Calculated properties

## monoclinic Cu<sub>2</sub>Zn<sub>6</sub>Al [C2/m]
r²SCAN results
ħω_p (intraband, unscreened): 8.35 eV
lowest bare plasma energy over all polarisations: 7.62 eV
ħω of the lowest plasmon: 13.03 eV
localized surface plasmon resonance quality factor −ε<sub>1</sub>/ε<sub>2</sub> at 633 nm: 1.5
α<sub>s</sub> (opaque sample): 17 %
daylight transmission at 10 nm thickness: 17 %